r²SCAN gives La4InSi3 (space group Pmm2, no. 25) an energy above the ground-state hull of 29 meV/atom, a cohesive energy (E_coh) of 4.76 eV/atom, an electronic DOS g(EF) of 0.54 per eV per atom, a band-structure Sommerfeld coefficient γ_band of 10.16 mJ/(mol K²) and a mass density of 5.65 g/cm3.
r²SCAN predicts that BaCuMnSe3 (space group Cmcm, no. 63) has an energy above the ground-state hull of 48 meV/atom, a cohesive energy (E_coh) of 3.94 eV/atom, an electronic DOS g(EF) of 0.49 per eV per atom, a band-structure Sommerfeld coefficient γ_band of 6.90 mJ/(mol K²) and a mass density of 5.83 g/cm3.
r²SCAN gives Y2ZnGa8 (space group P4/mmm, no. 123) an energy above the ground-state hull of 88 meV/atom, a cohesive energy (E_coh) of 3.30 eV/atom, an electronic DOS g(EF) of 0.33 per eV per atom, a band-structure Sommerfeld coefficient γ_band of 8.6 mJ/(mol K²) and a mass density of 6.37 g/cm3.
r²SCAN gives silver(I) tellurate (Ag2TeO4) (space group Fddd, no. 70) an energy above the ground-state hull of 120 meV/atom, a cohesive energy (E_coh) of 3.33 eV/atom, an electronic DOS g(EF) of 0.04 per eV per atom, a band-structure Sommerfeld coefficient γ_band of 0.70 mJ/(mol K²), a mass density of 6.27 g/cm3 and an energy of formation including the spin-orbit interaction of -0.548 eV/atom.
r²SCAN gives Au5In (space group C2/m, no. 12) an energy above the ground-state hull of 5 meV/atom, a cohesive energy (E_coh) of 3.34 eV/atom, an electronic DOS g(EF) of 0.29 per eV per atom, a band-structure Sommerfeld coefficient γ_band of 4.14 mJ/(mol K²), a mass density of 16.82 g/cm3 and an energy of formation including the spin-orbit interaction of -0.087 eV/atom.
r2SCAN+rVV10 predicts that Na2Ag3Cl8 (space group C2/m, no. 12) has an energy above the ground-state hull of 39 meV/atom, a cohesive energy (E_coh) of 2.73 eV/atom, an electronic DOS g(EF) of 0.47 per eV per atom, a band-structure Sommerfeld coefficient γ_band of 14.3 mJ/(mol K²) and a mass density of 3.37 g/cm3.
Measurements on ZrTe3 (P21/m) find a density of 6970 kg/m³, or 6.97 g/cm³. r2SCAN+rVV10 predicts that zirconium tritelluride (ZrTe3) (space group Cmcm, no. 63) has an energy above the ground-state hull of 5 meV/atom, a cohesive energy (E_coh) of 4.20 eV/atom, an electronic DOS g(EF) of 0.27 per eV per atom, a band-structure Sommerfeld coefficient γ_band of 2.56 mJ/(mol K²), a mass density of 6.57 g/cm3 and an energy of formation including the spin-orbit interaction of -0.823 eV/atom.
r²SCAN predicts that Ca3Fe4Ge4 (space group I-43m) has an energy above the ground-state hull of 99 meV/atom, a cohesive energy (E_coh) of 4.02 eV/atom, an electronic DOS g(EF) of 0.68 per eV per atom, a band-structure Sommerfeld coefficient γ_band of 17.6 mJ/(mol K²) and a mass density of 5.04 g/cm3.
r2SCAN+rVV10 gives Eu2AsBr (space group R-3m, no. 166) an energy above the ground-state hull of 0.0 meV/atom, a cohesive energy (E_coh) of 4.16 eV/atom, an electronic DOS g(EF) of 0.32 per eV per atom, a band-structure Sommerfeld coefficient γ_band of 3.04 mJ/(mol K²) and a mass density of 6.44 g/cm3.
r²SCAN predicts that La2Ir4ZnSb3 (space group P-4m2, no. 115) has an energy above the ground-state hull of 13 meV/atom, a cohesive energy (E_coh) of 5.28 eV/atom, an electronic DOS g(EF) of 0.42 per eV per atom, a band-structure Sommerfeld coefficient γ_band of 9.8 mJ/(mol K²), a mass density of 11.72 g/cm3 and an energy of formation including the spin-orbit interaction of -0.718 eV/atom.
r²SCAN gives Sc2Ni3IrSi4 (space group P-4m2, no. 115) an energy above the ground-state hull of 0.0 meV/atom, a cohesive energy (E_coh) of 5.67 eV/atom, an electronic DOS g(EF) of 0.37 per eV per atom, a band-structure Sommerfeld coefficient γ_band of 8.8 mJ/(mol K²), a mass density of 6.76 g/cm3 and an energy of formation including the spin-orbit interaction of -0.881 eV/atom.
r2SCAN+U+rVV10 predicts that HgVCl3 (space group P-1, no. 2) has an energy above the ground-state hull of 89 meV/atom, an electronic DOS g(EF) of 0.40 per eV per atom, a band-structure Sommerfeld coefficient γ_band of 4.70 mJ/(mol K²), a mass density of 4.54 g/cm3 and an energy of formation including the spin-orbit interaction of -1.147 eV/atom.
r²SCAN gives Sr2Mg2Pd (space group C2/c, no. 15) an energy above the ground-state hull of 78 meV/atom, a cohesive energy (E_coh) of 2.50 eV/atom, an electronic DOS g(EF) of 0.62 per eV per atom, a band-structure Sommerfeld coefficient γ_band of 7.30 mJ/(mol K²) and a mass density of 3.64 g/cm3.
r²SCAN gives Sc2Ru12P7 (space group P-6) an energy above the ground-state hull of 0.0 meV/atom, a cohesive energy (E_coh) of 5.90 eV/atom, an electronic DOS g(EF) of 0.48 per eV per atom, a band-structure Sommerfeld coefficient γ_band of 23.5 mJ/(mol K²) and a mass density of 8.68 g/cm3.
r²SCAN predicts that MoMn2GaN (space group P4/mmm, no. 123) has an energy above the ground-state hull of 19 meV/atom, a cohesive energy (E_coh) of 4.32 eV/atom, an electronic DOS g(EF) of 0.31 per eV per atom, a band-structure Sommerfeld coefficient γ_band of 3.60 mJ/(mol K²) and a mass density of 7.59 g/cm3.
r²SCAN gives Ti2Cu3 (space group Cmcm, no. 63) an energy above the ground-state hull of 23 meV/atom, a cohesive energy (E_coh) of 4.32 eV/atom, an electronic DOS g(EF) of 0.47 per eV per atom, a band-structure Sommerfeld coefficient γ_band of 5.60 mJ/(mol K²) and a mass density of 7.01 g/cm3.